{"compound": "rock-salt AgCl", "space_group": "No. 225", "system": "V_Ag center", "method": "r2SCAN with HSE06 band edges", "remark": "further charges may be stable; The perfect crystal gains by a distortion that a defect or a carrier set off in another calculation, so it is probably unstable at 0 K, and these numbers are for the undistorted form", "unpaired electrons (charge 0)": 1, "unpaired electrons (charge -1)": 0.00}
{"compound": "LaNiCuSi2", "space_group": "I-4m2", "method": "r2SCAN+SOC", "density of states within about 0.2 eV of the Fermi level [states/eV per atom]": 0.426}
{"compound": "NaLiFeCl5", "space_group": "C2/c", "method": "r2SCAN+U+rVV10 shifted to the HSE06 gap", "refractive index at long wavelengths": 1.78, "electronic permittivity": 3.18, "refractive index at 589 nm": 1.87, "birefringence at long wavelengths": 0.040, "birefringence at 589 nm": 0.070, "Abbe number": 8.8}
{"compound": "Nb4Ti2Ba7O21", "space_group": "No. 166", "system": "absolute temperature 300 K", "method": "DFT (r2SCAN)", "lattice thermal conductivity [W/(m K)]": 3.2, "isotopically pure lattice thermal conductivity [W/(m K)]": 3.2, "lattice thermal conductivity in 100 nm grains [W/(m K)]": 2.5, "lattice thermal diffusivity [mm²/s]": 1.3, "isochoric heat capacity [MJ/(m³ K)]": 2.38, "heat capacity weighted anharmonic linewidth percent of frequency": 2.3}
{"compound": "RhFeTa2", "space_group": "No. 123", "method": "DFT (r2SCAN)", "sizes of spin moments (with spin-orbit coupling, Fe) [μB]": 1.84, "sizes of spin moments (with spin-orbit coupling, Rh) [μB]": 0.19, "net spin moment (with spin-orbit coupling) [μB per formula unit]": 0.32}
{"compound": "Zn4Li10O9", "space_group": "No. 137", "method": "DFT (r2SCAN)", "distance to the next valence band [eV]": 0.00}
{"compound": "C4H5N3O5", "space_group": "No. 2", "system": "-3.6% (001) biaxial strain, out-of-plane dimension fixed", "method": "HSE06+D3(BJ)", "remark": "doubtful", "mean electron effective mass [m_e]": 5.86}
{"compound": "2D heterostructure PtTe2/PdS2", "method": "r2SCAN+rVV10 with HSE06 band edges", "remark": "this method failed a lab check: barrier for holes", "hole barrier from the lower sheet into the upper [eV]": -1.63}
{"compound": "PuCs5O6", "space_group": "No. 12", "method": "DFT (r2SCAN)", "sizes of spin moments (with spin-orbit coupling, Pu) [μB]": 1.11, "net spin moment (with spin-orbit coupling) [μB per formula unit]": 0.96}
{"compound": "amorphous Ta53Ti28Nb11Si8 oxide", "method": "r2SCAN+rVV10", "remark": "a learned potential made the glass; this method failed its lab check; its conductivities tend to be low", "Allen-Feldman thermal conductivity (100 K) [W/(m K)]": 0.381, "Allen-Feldman thermal conductivity (150 K) [W/(m K)]": 0.526, "Allen-Feldman thermal conductivity (200 K) [W/(m K)]": 0.632, "Allen-Feldman thermal conductivity (250 K) [W/(m K)]": 0.711, "Allen-Feldman thermal conductivity (400 K) [W/(m K)]": 0.848, "Allen-Feldman thermal conductivity (500 K) [W/(m K)]": 0.894}
{"compound": "LaF3(10-10) surface", "space_group": "No. 185", "system": "terminated by F over LaF, F and LaF3", "method": "DFT (r2SCAN)", "empty surface states below conduction bottom [eV]": 0.27, "tensile surface stress averaged over directions [N/m]": 1.3}
{"compound": "CrMnAgCl6", "space_group": "No. 163", "method": "r2SCAN+U", "mean Bader basin volume (Ag) [Å³]": 19.8, "mean Bader basin volume (Mn) [Å³]": 11.3, "mean Bader basin volume (Cr) [Å³]": 9.2, "mean Bader basin volume (Cl) [Å³]": 27.2}
{"compound": "Nb3ZrO6", "space_group": "No. 148", "system": "p-type transport", "method": "r2SCAN + SOC", "remark": "The undoped crystal's own electrons and holes change the coefficient by 10 μV/K or more up to 10¹⁸ per cm³ at 900 K, and the second set's often at heavier doping and lower temperature too. Those values hang on the gap, and on giving electrons and holes the same relaxation time. r2SCAN usually makes a gap too narrow. HSE06 gives these bands a gap of 1.93 eV", "Seebeck coefficient at 300 K (doping 1e+18 per cm³) [μV/K]": 623, "Seebeck coefficient at 300 K (doping 1e+19 per cm³) [μV/K]": 425, "Seebeck coefficient at 300 K (doping 1e+20 per cm³) [μV/K]": 231, "Seebeck coefficient at 300 K (doping 1e+21 per cm³) [μV/K]": 71}
{"compound": "Ta2AgLaO7", "space_group": "No. 119", "method": "DFT (r2SCAN)", "highest polar longitudinal frequency [cm-1]": 898}
{"compound": "Ba2NiTaO6", "space_group": "Fm-3m", "method": "r2SCAN+U", "mean Bader basin volume (Ba) [Å³]": 20.6, "mean Bader basin volume (Ni) [Å³]": 8.2, "mean Bader basin volume (Ta) [Å³]": 8.9, "mean Bader basin volume (O) [Å³]": 12.2}
{"compound": "C10H10MnN8O6", "space_group": "P-1", "method": "r2SCAN+rVV10", "mean electron effective mass [m_e]": 2.30}